- Ba₆SnGe₂ (Immm): r2SCAN meta-GGA electrons outside the atoms per formula unit 0.44
- quartz (SiO₂) (P3₂21), Al–Cu defect pair (Al_Si–Cuᵢ): r2SCAN meta-GGA (remark: the host may rearrange around Al_Si–Cu_i(-2)) metastable transition level above valence band (-1/-2) 5.46 eV
- bytízite (Cu₃SbSe₃), native Se interstitial: DD-RSH-CAM transition level above valence band (+1/0) 0.43 eV, transition level below conduction band (+1/0) 1.15 eV
- BaRu2O8 (C2/m): r2SCAN meta-GGA plasma frequency 0.83 eV, rms Fermi velocity 0.92 ×10⁵ m/s, resistivity times mean free path 71.8 ×10⁻¹⁶ Ω m², lowest plasma frequency 0.48 eV, highest plasma frequency 1.07 eV, resistivity times mean free path along best axis 45.3 ×10⁻¹⁶ Ω m²
- Y5Rh2Pd (I4/mcm): r2SCAN meta-GGA resistivity times mean free path along worst axis 31.3 ×10⁻¹⁶ Ω m², spin polarisation of current 12 %
- EuPt₄Ag (F-43m): HSE06 hybrid DFT (remark: not the ground state) spin polarisation near the Fermi level 16.89 %, largest spin moment on one atom 6.874 μB
- CaAuBi (P6₃mc): r2SCAN meta-GGA reflectance at 589 nm 50.72 %, refractive index at 589 nm 4.417, extinction coefficient at 589 nm 2.551, refractive index at 193 nm 1.364, extinction coefficient at 193 nm 1.998
- Ga₃AlN₄ (Pm), native N interstitial: r²SCAN with HSE06 band edges (remark: further charges may be stable) transition level below conduction band (+3/+2) 3.62 eV, transition level below conduction band (+2/+1) 3.51 eV, transition level above valence band (+1/0) 2.06 eV, transition level below conduction band (+1/0) 1.66 eV
- La₂Ir₃ZnP₄ (P-4m2): r2SCAN meta-GGA mean interband ε2 from 800 to 2500 nm 24
- MgAl2Se4 (Pm): r²SCAN+rVV10 energy of formation -1.1 eV per atom
- Ni3ZnC (Pm-3m), -0.8% biaxial strain in the (001) plane: r2SCAN meta-GGA lowest optical phonon at the zone centre (negative if imaginary) 145.3 cm⁻¹
- Mg₁₀FeO₁₁ (P-1): r²SCAN+U mean Bader charge (Mg) 1.74 e, mean Bader charge (Fe) 1.39 e, mean Bader charge (O) -1.71 e
- YVRu₂ (P4/mmm): r2SCAN meta-GGA reflectance (450 nm) 62 %, reflectance (550 nm) 62 %, reflectance (633 nm) 60 %, reflectance (650 nm) 60 %
- Zn₂CoS₃ (I-4m2), temperature: 300: r²SCAN+rVV10 share of the heat-carrying phonons' scattering that is by four-phonon collisions at 300 K by the Boltzmann equation in r2SCAN 20.4 %, free path beyond which half of the heat is carried at 300 K by the Boltzmann equation in r2SCAN 370.1 nm
- Ag₂SO₄(011) [Fddd]/NaTmS₂(10-14) [R-3m] stack: r²SCAN+rVV10 with HSE06 band edges (remark: 4f levels left out) valence offset (film less substrate) -0.66 eV, conduction offset (film less substrate) -0.66 eV
- SrZnOTe (Pnma): r²SCAN shifted to the HSE06 gap onset of direct absorption at 1 per μm 2.92 eV, computed onset above band gap 0.10 eV, onset of direct absorption at 10 per μm 3.86 eV, direct absorption at 589 nm 0.00 per μm, efficiency of an ideal solar cell 0.5 μm thick by direct absorption 5.3 %